First-principles data

r²SCAN+rVV10 gives AgGaSnSe4 [I-4] a conventional cell volume of 373.8 Å³ and a number of atoms in the cell of 14.
HSE06 gives CaZnO2 [I4_1/amd] a conventional cell volume (Z = 4) of 189.4 Å³.